| Compound | Space group | Theory | Result |
|---|---|---|---|
| Au2 Nb1 Ta1 | Pmma | r2SCAN | absolute value of the nuclear quadrupole coupling constant of niobium 11.6 MHz; highest Nb NQR frequency 1.93 MHz |
| O1 Rb1 Sb1 Se1 | Cc | r2SCAN+rVV10 | absolute value of the nuclear quadrupole coupling constant of antimony 421 MHz; highest Sb NQR frequency 124 MHz; electric field gradient Vzz at O -9.13 ×10²¹ V/m²; oxygen electric field gradient (EFG) asymmetry parameter 0.83; absolute value of the nuclear quadrupole coupling constant of oxygen 5.65 MHz; highest O NQR frequency 1.54 MHz |